DFT results

| formula | space group | functional | remark | enthalpy of formation [eV/atom] |
|---|---|---|---|---|
| Ti3V | Cmcm, no. 63 | LDA | doubtful: it includes the strain energy of another functional's geometry | 0.09 |
| Ti4Pt13Au3 | P-3m1, no. 164 | r2SCAN | - | -0.70 |
| Pt5BeSi2 | P4/nmm | r2SCAN | - | -0.75 |
| Zr3Zn | Pmmm | r2SCAN | - | -0.10 |
| AgHgBiF6 | P3, no. 143 | AM05 | doubtful: it includes the strain energy of another functional's geometry | -1.67 |
| AgCuF3 | Pm-3m, no. 221 | RPA@r2SCAN | - | -1.34 |
| Pd8Sb2Se | C2/m | r2SCAN | - | -0.33 |
| V2Pd9Pt | P4/mmm, no. 123 | r2SCAN | - | -0.21 |